Calculated properties

compound, symmetry, method, result
LiGdMg2Mo6O16, #156, r2SCANh, volume of the unit cell 298.7 Å³; number of formula units Z 1
Ta4CN3, #160, DFT (r2SCAN), "unit cell volume (hexagonal axes, Z = 3) 261.4 Å³"